DFT results

EAM (force field) predicts that Ti₂CuAl (I4/mmm) (remark: without LO-TO splitting) has a highest Γ-point phonon frequency of 310 cm⁻¹.
PET-MAD, anharmonic (SCPH), on a structure that the potential relaxed and DFT didn't predicts that Na₂SbAsSe₄ (P1) (temperature: 300) has a lowest static mode wavenumber in the superlattice at 300 K from SCPH using a machine-learned force field of 13 cm⁻¹, a static-limit frequency of the lowest-lying mode that doubles the unit cell, from SCPH at 300 K with a machine-learned force field of 16 cm⁻¹, a static SCPH frequency of the lowest zone-center optical mode (when polar) at 300 K using an MLIP of 44 cm⁻¹, a degree of anharmonicity at 300 K with zero-point vibrations included (SCPH, ML potential) of 0.25, a vibrational free energy F_vib at T = 300 K (SCPH, ML potential) of -47.9 meV/atom and a temperature above which the structure is dynamically stable by SCPH with a machine-learning interatomic potential of 0.0 K.
DFT-PBEsol predicts that AuCu₂In (P3̄m1) has a lowest optical phonon frequency at Γ (imaginary shown as negative) of 64.31 cm⁻¹.
DFT-PBEsol gives Ag₂ZnGe (F4̄3m) (remark: doubtful: the cell is unstable against strain in DFT) an elastic stiffness constant C11 of 73.31 GPa, an elastic stiffness constant C12 of 106.8 GPa and an elastic stiffness constant C44 of 4.85 GPa.
DFT (r2SCAN) gives U₂WC₃ (P3̄m1) a ρ of 14.73 g cm⁻³, a cohesive energy of the solid of 7.18 eV atom⁻¹ and a total density of states (TDOS) at E_F of 0.70 per eV per atom.
DFT (r2SCAN) predicts that BaHf₂O₅ (Cmmm) has a net magnetic moment μ of 0.00 Bohr magnetons per atom.
DFT-PBE gives Ca₂ZnN₂ (I4/mmm) (+1.6% biaxial strain in the (001) plane, other dimensions held) a strain energy E_s of 3.831 meV/atom, a mean biaxial stress (tension positive) of 2.561 GPa and an orientationally averaged effective hole mass (harmonic average) of 0.766 m0.
DFT (r2SCAN) gives zinc blende germanium carbide (F4̄3m) a heat of formation of 0.37 eV atom⁻¹.
PET-MAD-S 1.6 (machine-learned potential) predicts that lanthanum yttrium oxide (P3m1) (at 6 GPa) has a mean phonon thermal conductivity κ_ph at a temperature of 300 K of 5.892 W m-1 K-1, a κ_L perpendicular to c at 300 K of 5.932 W m-1 K-1, a lattice thermal conductivity parallel to c (300 K) of 5.812 W m-1 K-1 and an orientation-averaged phonon thermal conductivity at 300 K for isotopically pure material of 5.894 W m-1 K-1.
DFT-PBE predicts that CaGeB3 (Cmmm) has a ρ of 3.57 g cm⁻³, an energy above the convex hull of competing phases of 87 meV/atom, a cohesive energy of the solid of 5.22 eV atom⁻¹ and a total density of states (TDOS) at E_F of 0.14 per eV per atom.
DFT-PBE gives VMnB (Cmcm) a heat of formation of -0.49 eV atom⁻¹.
DFT (r2SCAN) predicts that RbSrAs (P4/nmm) has a net magnetic moment μ of 0.00 Bohr magnetons per atom.